Calculated properties

When MgMnO8Pa2 [C2, #5] is calculated with r2SCAN meta-GGA, the energy above hull is 48 meV/atom, the cohesive energy is 6.59 eV/atom, the density is 7.95 g/cm³ and the formation energy with spin-orbit coupling is -3.237 eV/atom.

When rhombohedral Ga2O3(0001) on top of trigonal BaMg2Sb2(0001) is calculated with r2SCAN+rVV10, the work of separation is 2.56 J/m², the shortest distance across is 2.14 Å and the interface dipole is -0.352 eV.